DFT results

Within r²SCAN+rVV10, Ag5PTe4Br2 (Amm2, No. 38) is found to have a unit cell volume of 653.8 Å³ and a number of formula units Z of 2.
InAl3Mg4 (R-3m, No. 166) was studied in PET-MAD-S 1.6 (machine-learned potential), where its unit cell volume (hexagonal axes, 24 atoms) equals 476.3 Å³.
Within r2SCAN, AlZr2Ag (P4/mmm, No. 123) is found to have a unit cell volume of 77.43 Å³ and a number of formula units Z of 1.
MoHfO5 (P21/c, No. 14) was studied in r2SCAN, where its cell volume equals 348.6 Å³ and its number of atoms in the cell equals 28.
Sn2BaTeSe2 (P-3m1, No. 164) was studied in r²SCAN+rVV10, where its volume of the unit cell (6 atoms) equals 190.4 Å³.
Within r2SCAN, Mg2NaKF6 (Fm-3m, No. 225) is found to have a volume of the unit cell of 488.4 Å³ and a number of formula units Z of 4.
CuPt-ordered GaInSb2 was studied in PBE, where its unit cell volume (hexagonal axes) equals 403.5 Å³, its number of formula units Z equals 3 and its volume per atom equals 33.62 Å³.
Within mBEEF, Cu2CaS2 (P-3m1, No. 164) is found to have a volume of the conventional unit cell (Z = 1) of 87.23 Å³.
Tl3AsO4 (P63, No. 173) was studied in r2SCAN, where its cell volume equals 344.8 Å³ and its number of atoms in the cell equals 16.
Within PBEsol, TiZrSr2O6 (P4/mmm, No. 123) is found to have a unit cell volume of 129.7 Å³ and a number of formula units Z of 1.
Fe2Ba4S4I5 (I4/m, No. 87) was studied in r2SCAN, where its unit cell volume equals 1001 Å³ and its number of atoms in the cell equals 30.
CdP4 (P21/c, No. 14) was studied in OFR2, where its cell volume V equals 203.3 Å³ and its number of atoms in the cell equals 10.
Pd2SiGeSe6 (Cm) was studied in rev-vdW-DF2, where its unit cell volume equals 484.1 Å³ and its number of formula units Z equals 2.
Within r2SCAN, ZnRuYSi2 (I-4m2, No. 119) is found to have a unit-cell volume of 164.5 Å³ and a number of formula units Z of 2.
Within PBEsol, Pt2ZrY (Amm2, No. 38) is found to have a unit cell volume (8 atoms) of 159.0 Å³ and a volume per atom of 19.88 Å³.
Within r²SCAN+U+rVV10, MnGe3O7 (R-3) is found to have a unit cell volume (hexagonal axes, 66 atoms) of 741.2 Å³.
InTiSBr5 (Pc) was studied in r²SCAN+rVV10, where its volume of the conventional unit cell equals 454.1 Å³ and its number of formula units Z equals 2.
ZnCa2Sb2 (C2/m, No. 12) was studied in PBEsol, where its conventional cell volume equals 525.1 Å³, its number of formula units Z equals 4 and its volume per atom equals 26.25 Å³.
Zr3SiO8 (R-3m, No. 166) was studied in rigid-ion Morse (force field), where its unit cell volume (hexagonal axes) equals 386.6 Å³ and its number of atoms in the cell equals 36.
NbHf3Sc4N8 (R-3m, No. 166) was studied in r2SCAN, where its conventional cell volume (hexagonal axes, Z = 3) equals 543.8 Å³.
Within r²SCAN+rVV10, BaCd2Ge2 (I4/mmm) is found to have a unit cell volume (10 atoms) of 246.5 Å³.
TiRu7 (P-6m2) was studied in optB86b-vdW, where its conventional cell volume (Z = 1) equals 110.1 Å³ and its volume per atom equals 13.76 Å³.
Within HSE06, Nb2HfC3 (P-3m1, No. 164) is found to have a cell volume of 162.0 Å³ and a number of formula units Z of 2.
TiFe3Co8Si4 (Pm-3m) was studied in r2SCAN, where its cell volume V (16 atoms) equals 178.6 Å³.
half-Heusler SnNiZr (F-43m, No. 216) was studied in PW91, where its cell volume (Z = 4) equals 231.4 Å³.
Within r2SCAN, GaNiBi2O6 (R3, No. 146) is found to have a volume of the conventional unit cell (hexagonal axes, 30 atoms) of 362.4 Å³.
TaSe (C2/m, No. 12) was studied in r²SCAN+rVV10, where its unit cell volume (Z = 12) equals 457.0 Å³ and its volume per atom equals 19.04 Å³.
PbSiS2Se2 (C2, No. 5) was studied in PET-OMAD-S (machine-learned potential), where its unit cell volume equals 328.7 Å³, its number of atoms in the cell equals 12 and its volume per atom equals 27.39 Å³.
Within HSE06, SnCa3S4 (Pmmm, No. 47) is found to have a volume of the conventional unit cell of 189.8 Å³, a number of atoms in the cell of 8 and a volume per atom of 23.72 Å³.
In3GaN4 (P-43m, No. 215) was studied in LDA, where its volume of the conventional unit cell (8 atoms) equals 113.4 Å³ and its volume per atom equals 14.17 Å³.
Within PBE, Cr2BeO4 (Fd-3m, No. 227) is found to have a unit-cell volume of 496.7 Å³ and a number of atoms in the cell of 56.
Within PBEsol, hcp Pd (P63/mmc) is found to have a cell volume (2 atoms) of 29.21 Å³.